r²SCAN with HSE06 band edges gives chromium replacing scandium in monoclinic wolframite ScNbO4 a trap level Et − Ev (0/1−) of 4.38 eV, a trap depth Ec − Et (0/1−) of 0.74 eV, a trap level Et − Ev (1−/2−) of 4.64 eV and a trap depth Ec − Et (1−/2−) of 0.49 eV.
DD-RSH-CAM predicts that a thulium self-interstitial in rhombohedral Tm6UO12 [R-3] (remark: 4f levels left out) has a trap level Et − Ev (3+/2+) of 2.32 eV and a trap depth Ec − Et (3+/2+) of 2.98 eV.
r²SCAN with HSE06 band edges gives interstitial O in delafossite CuInO2 [R-3m] a trap level Et − Ev (1+/0) of 0.66 eV and a trap depth Ec − Et (1+/0) of 1.03 eV.
HSE predicts that an antimony-on-sodium antisite defect in cubic Na3SbO3 [I-43m] has a trap level Et − Ev (2+/1+) of 1.16 eV, a trap depth Ec − Et (2+/1+) of 2.93 eV, a trap level Et − Ev (1+/0) of 2.06 eV, a trap depth Ec − Et (1+/0) of 2.03 eV, a trap level Et − Ev (0/1−) of 3.27 eV and a trap depth Ec − Et (0/1−) of 0.82 eV.